scandium orthovanadate in No. 63, antisite vanadium on the Sc sublattice | r2SCAN with HSE06 band edges (remark: further charges may be stable) | number of singly occupied orbitals in the +2 charge state 0.00 | number of singly occupied orbitals in the +1 charge state 1 | number of singly occupied orbitals in the 0 charge state 2 | number of singly occupied orbitals in the -1 charge state 3